{"compound": "FeNi2Al4", "space_group": "R-3m", "method": "r²SCAN", "interband ε2 (0.5 eV)": 49, "interband ε2 (0.75 eV)": 46, "interband ε2 (1 eV)": 34, "interband ε2 (1.25 eV)": 28, "interband ε2 (1.5 eV)": 28, "interband ε2 (2 eV)": 19}
{"compound": "AlHf₂Pd₂Sb", "space_group": "I4̄2d, tetragonal", "system": "missing Pd atom (V(Pd)), Δμ at the growth limit of lowest defect ΔH_f", "method": "r2SCAN with HSE06 band edges", "formation energy with Fermi level at valence band top (charge 0) [eV]": 1.96}
{"compound": "Al₃B₂P₃Sb₂", "space_group": "R3m, rhombohedral", "method": "MACE-MPA-0 (machine-learned potential)", "elastic constant C44 [GPa]": 32.03, "Poisson's ratio (Hill average)": 0.336, "Vickers hardness (empirical estimate) [GPa]": 5.077, "longitudinal speed of sound in a polycrystal [km/s]": 6.093, "transverse speed of sound in a polycrystal [km/s]": 3.027, "elastic Debye temperature [K]": 373.4}
{"compound": "tetragonal double perovskite GaO₆SbSr₂", "method": "r2SCAN, of the electrons alone, at long wavelengths", "refractive index": 1.999, "birefringence": 0.008}
{"compound": "(010) Cu₂GeHgS₃Se surface", "space_group": "Cm, monoclinic", "method": "r²SCAN", "remark": "on (010), next to Cu, Hg and S", "energy of H2's fragments side by side in r2SCAN [eV]": 0.04}
{"compound": "Ba2PdPt2", "space_group": "Immm", "method": "r²SCAN", "wavelength (dip in reflectance) [nm]": 460, "reflectance (dip in reflectance) [%]": 41}
{"compound": "HLiMnO₇P₂", "space_group": "P1̄, triclinic", "method": "r2SCAN+U shifted to the HSE06 gap", "refractive index at long wavelengths": 1.63, "electronic permittivity": 2.65, "refractive index at 589 nm": 1.64, "birefringence at long wavelengths": 0.048, "birefringence at 589 nm": 0.049, "Abbe number": 73}
{"compound": "I₂O₆Zn", "space_group": "P2₁, monoclinic", "method": "r²SCAN", "electronic permittivity": 3.88, "ionic permittivity": 4.42, "refractive index": 1.97, "birefringence": 0.158, "reflectance below the gap": 0.107, "electronic polarisability [Å³ per formula unit]": 15.7}
{"compound": "B₄MoV₂", "space_group": "Immm, orthorhombic", "method": "r²SCAN", "shear modulus [GPa]": 234, "Young's modulus [GPa]": 558, "Poisson ratio": 0.19, "density [g/cm³]": 6.47, "hydrostatic bulk modulus [GPa]": 304, "universal anisotropy index": 0.06}
{"compound": "tarbuttite (HO₅PZn₂)", "system": "electron carriers", "method": "r2SCAN+SOC", "Seebeck coefficient at 600 K (doping 1e+18 per cm³) [μV/K]": -474, "Seebeck coefficient at 600 K (doping 1e+19 per cm³) [μV/K]": -279, "Seebeck coefficient at 600 K (doping 1e+20 per cm³) [μV/K]": -110}
{"compound": "C₁₂H₉Cl₂N₅OZn₂", "space_group": "C2/c, monoclinic", "method": "r2SCAN+rVV10", "nearest neighbours (O–H) [Å]": 0.98, "nearest neighbours (C–H) [Å]": 1.08, "nearest neighbours (C–N) [Å]": 1.34, "nearest neighbours (C–C) [Å]": 1.39, "nearest neighbours (Zn–O) [Å]": 1.92, "nearest neighbours (Zn–Cl) [Å]": 2.21}
{"compound": "As₂SnZn", "space_group": "R3m, rhombohedral", "expt.": "As2SnZn (I-42d): thermal conductivity 7.4 W/(m K) (298 K); As2SnZn (chalcopyrite, I-42d): thermal conductivity 15 W/(m K) (300 K)", "method": "GGA-PBEsol", "lowest optical phonon at the zone centre (negative if imaginary) [cm⁻¹]": 44.51, "mean lattice thermal conductivity at 300 K [W/(m K)]": 13.19, "lattice thermal conductivity across the c axis at 300 K [W/(m K)]": 15.38, "lattice thermal conductivity along the c axis at 300 K [W/(m K)]": 8.808, "mean lattice thermal conductivity at 300 K with a single isotope of each element [W/(m K)]": 13.53}